Simulation summary

CaAu2GeSe2S2 [C2] by HSE → computed energy band gap 1.71 eV
monoclinic Cs2NpB2O7 [C2/c] by r²SCAN → energy above the hull (EAH) 0.0 meV per atom, E_coh 5.88 eV atom⁻¹, D_calc 5.08 g cm⁻³, formation enthalpy with spin-orbit coupling -2.725 eV atom⁻¹
monoclinic KAlP4O12 [C2/m], 600 K by r²SCAN → CV/V 2.46 MJ/(m³ K)
hexagonal Sr2Au2BiP [P-6m2] by r2SCAN+rVV10 → imaginary dielectric function ε2 (interband only) at 3 eV 13, imaginary dielectric function ε2 (interband only) at 5 eV 5.5
Mo2GaC MAX phase by GGA-PBEsol → lowest q = 0 optical phonon frequency ν_opt (minus sign if imaginary) 80.66 cm⁻¹
β-gallium monosulfide [P6_3/mmc], 300 K by r2SCAN+rVV10 → median MFP of heat-carrying phonons 140 nm, median group velocity vg of the heat carriers 2.6 km s⁻¹, median τph (heat carriers) 41 ps
monoclinic SrCa3Hf4O12 [Pm], point defect H_i, growth conditions most conducive to defect formation by r2SCAN with HSE06 band edges → formation energy E_f of the defect with charge +1 for a Fermi level at the top of the valence band -2.06 eV, formation energy E_f of the defect with charge -1 for a Fermi level at the top of the valence band 6.63 eV
tetragonal Ti4AgGa5 [P4/mmm] by r²SCAN (remark: metallic, and in good metals electrons carry most of the heat) → K/μ 2.01, compressional wave velocity 5.41 km s⁻¹, shear wave velocity 2.96 km s⁻¹, mean sound speed 3.30 km s⁻¹, Debye characteristic temperature 393 K, glass limit of κ_lat 1.0 W/(m·K)
tetragonal Fe4Al3 [I4/mmm] by r²SCAN → volume 12.7 Å³/atom
vacancy-ordered double perovskite Cs2CrI6 by HSE → size of the largest magnetic moment inside any chromium atomic sphere 3.17 μB
RhSbTe2S [Pnma] by vdW-DF3-opt2 → magnetization M 0.00 μB per atom
rhombohedral VGaF6 [R-3] by HSE → magnetization M 0.25 μB per atom
monoclinic BaY2Ge3O10 [P2_1/m], 300 K by r²SCAN → κL along a in a single 100 nm grain 2.5 W/(m·K), b-axis lattice thermal conductivity of a single 100 nm grain 2.0 W/(m·K), lattice thermal conductivity along the c axis within a single 100 nm grain 2.4 W/(m·K)
delta-diyttrium trisulfide, mobile electrons by HSE06 + SOC → max. power factor/τ (T = 300 K) 3.3 ×10¹⁰ W/(m K² s), max. power factor/τ (T = 600 K) 8.0 ×10¹⁰ W/(m K² s), max. power factor/τ (T = 900 K) 13 ×10¹⁰ W/(m K² s)
BaCuSb [P63/mmc] by r2SCAN, harmonic → ω_max (r2SCAN) 168 cm⁻¹, r2SCAN frequency of the softest cell-doubling mode (imaginary shown as negative) 37 cm⁻¹, ratio of upper to lower edge energy of the lowest-energy phonon gap with the r2SCAN meta-GGA (taken as 1 if gapless) 1, one-dimensional root-mean-square displacement of antimony at 0 K from r2SCAN 0.0387 Å, antimony phonon band centre ωav (r2SCAN) 109 cm⁻¹, mean force constant of Sb (r2SCAN) 97 N/m
tetragonal Ti5FeNi4 [P4/mmm] by r²SCAN → incompressibility K 141 GPa
trigonal Hf2N2S [P-3m1], point defect N_i by HSE → donor level (+1/0) above Ev 0.27 eV, donor level (+1/0) below Ec 1.49 eV, acceptor level (0/−1) above Ev 0.35 eV, acceptor level (0/−1) below Ec 1.41 eV, transition level (−1/−3) above Ev 1.75 eV, transition level (−1/−3) below Ec 0.01 eV
monoclinic C6H4N4O3Zn [P2_1/c], point defect V_H, Wyckoff 4e, x = 0.47, y = 0.63, z = 0.23 by HSE (remark: further charges may be stable) → donor level (+1/0) above Ev 2.49 eV, donor level (+1/0) below Ec 1.73 eV, acceptor level (0/−1) above Ev 2.70 eV, acceptor level (0/−1) below Ec 1.52 eV
tetragonal Ni2AuGa [P4/mmm] by GGA-PBEsol (remark: doubtful: the average over energy may be far from the value at the Fermi level itself, and can even change the other way) → electronic density of states near the Fermi level (within about 0.2 eV) 0.485 states/eV per atom
orthorhombic SrSn3Te4 [Cmmm] by r2SCAN+rVV10 → elastic stiffness C11 79.1 GPa, elastic stiffness C12 6.4 GPa, elastic stiffness C13 46.3 GPa, elastic stiffness C22 118 GPa, elastic stiffness C23 5.7 GPa, elastic stiffness C33 76.9 GPa
KZnSnTe3 [P21/m] by r2SCAN+rVV10 → volume 33.5 Å³/atom
zircon-type YAsO4 [I41/amd] by r²SCAN → 1D u_rms(Y) at 298 K 0.066 Å, 1D u_rms(As) at 298 K 0.063 Å, 1D u_rms(O) at 298 K 0.091 Å
trigonal Ba2Mg12Si7 [P-3] by r²SCAN → ∂Eg/∂p -7.1 meV/GPa, computed volume deformation potential of the band gap aV 0.38 eV, computed direct band gap deformation potential ∂Eg,dir/∂ln V 0.80 eV, incompressibility K 52.8 GPa
Ru2Si/GaN (10-10) Schottky contact by r2SCAN with HSE06 band edges (remark: this method failed its lab check) → n-type SBH 1.12 eV, p-type SBH 2.03 eV